Computed values

formula, symmetry, method, MFP above which phonons contribute half of κ_L at 300 K from the Boltzmann transport equation with r²SCAN+U [nm], relative weight of four-phonon (4ph) interactions in the overall scattering of heat-conducting phonons at 300 K from r2SCAN+U [%]
Mg3VO4, "P2/c, #13", r²SCAN+U, 43.8, 6